r2SCAN run on Zr2PdZn (I4/mmm) finished: reflectance at 450 nm = 42 %, reflectance at 550 nm = 53 %, reflectance at 633 nm = 65 %, reflectance at 650 nm = 66 %
r2SCAN run on FeRhPtZn (F-43m) finished: reflectance at 450 nm = 59 %, reflectance at 550 nm = 55 %, reflectance at 633 nm = 53 %, reflectance at 650 nm = 54 %
r2SCAN+rVV10 run on Sr5Au2N2 (C2/m) finished: reflectance at 450 nm = 29 %, reflectance at 550 nm = 39 %, reflectance at 633 nm = 39 %, reflectance at 650 nm = 37 %
r2SCAN run on MgTa2Ni9 (P4/mmm) finished: reflectance at 450 nm = 63 %, reflectance at 550 nm = 62 %, reflectance at 633 nm = 62 %, reflectance at 650 nm = 62 %